Calculated properties

ordered CdSi0.5Ge0.5P2 in I-4 was studied in GLLB-SC, where its electron band mass equals 0.26 m_0.
RbP5 in Pmc21 was studied in r2SCAN+rVV10, where its electron band mass equals 0.99 m_0.
Within r2SCAN+rVV10, Rb4Ac3PuS8 in R-3m is found to have an electron band mass of 13.00 m_0.
Within DFT-LDA, RaAs2O6 in P-31m is found to have an electron band mass of 0.39 m_0.
Tl2HgCl3F in Immm was studied in r2SCAN+rVV10, where its electron band mass equals 0.57 m_0.
Within MS2, ordered In0.25Al0.25Ga0.5P0.5Sb0.5 in P1 (remark: doubtful) is found to have an electron band mass of 0.18 m_0.
Within r2SCAN+U, Sm5V2O12 in C2/m is found to have an electron band mass of 2.90 m_0.
Within r2SCAN+U+rVV10, TlFeScCl6 in C2 is found to have an electron band mass of 9.50 m_0.
Within DFT-LDA, SnS2 in Fd-3m is found to have an electron band mass of 0.42 m_0.
AlNb(PO4)2(SO4) in Cc was studied in r²SCAN, where its electron band mass equals 4.00 m_0.
Within MS1, C6H2F4O2 in P21/c (+3% biaxial strain in the (010) plane) is found to have an electron band mass of 0.62 m_0.
Within r²SCAN, SrLa2HfO6 in R3 is found to have an electron band mass of 0.63 m_0.
C6H8Br4Hg2N2 in P-1 was studied in rVV10, where its electron band mass equals 1.14 m_0.
Within r²SCAN, Ba2In2O5 in Pmm2 is found to have an electron band mass of 0.26 m_0.
Within r²SCAN, CdTi(PO4)2 in C2/m is found to have an electron band mass of 3.60 m_0.
Within r²SCAN, CsMoO2(PO4) in Fddd is found to have an electron band mass of 7.20 m_0.
Na4H2O in Pbam was studied in r²SCAN, where its electron band mass equals 0.53 m_0.
Within r2SCAN+rVV10, AuBr2 in P-1 is found to have an electron band mass of 1.30 m_0.
Within HSE, ScInS2 in P63/mmc (+0.5% biaxial strain in the (10-10) plane) is found to have an electron band mass of 0.41 m_0.
Within r2SCAN+U+rVV10, KBiMnCl6 in P-31c is found to have an electron band mass of 1.60 m_0.
ordered In0.5Al0.5Cl3 in C2 was studied in EV93, where its electron band mass equals 1.13 m_0.
wurtzite-stannite Ag2ZnGeS4 was studied in GGA-PBEsol, where its electron band mass equals 0.13 m_0.
Within r2SCAN+rVV10, Y2Br5 in P21/m is found to have an electron band mass of 1.70 m_0.
C15H12F2N4O in P-1 was studied in r2SCAN+rVV10, where its electron band mass equals 4.00 m_0.
Ba4ZrV3O12 in C2 was studied in r2SCAN+U, where its electron band mass equals 2.60 m_0.
Within r2SCAN+U, KMn3AlO8 in Cm is found to have an electron band mass of 9.00 m_0.
Within r2SCAN+rVV10, Er4O3Br4 in Pmm2 is found to have an electron band mass of 0.83 m_0.
GeBi4S7 in Cm was studied in rev-vdW-DF2, where its electron band mass equals 0.21 m_0.
CsIO3 in R3m (-2.4% biaxial strain in the (0001) plane, other dimensions held) was studied in r²SCAN (remark: doubtful: two programs disagree under PBEsol), where its electron band mass equals 0.56 m_0.
MgZnCuInS4 in I-4 was studied in r2SCAN+D3(BJ)-ATM, where its electron band mass equals 0.20 m_0.
Within r2SCAN+rVV10, C3H6BiN9O in P21/c is found to have an electron band mass of 2.70 m_0.
Ag2AuPSe4 in I-4 was studied in r2SCAN+rVV10, where its electron band mass equals 0.07 m_0.